Calculated properties

When monoclinic Ca₅Si₂N₆ (C2/c, monoclinic) is calculated with DFT-r2SCAN, the cell volume is 737.4 Å³ and the number of atoms in the cell is 52.